First-principles data

Task: estimate the DFT-r2SCAN result for LaZnC (space group C2/m).
Answer: volume of the unit cell 244.0 Å³ and number of atoms in the cell 12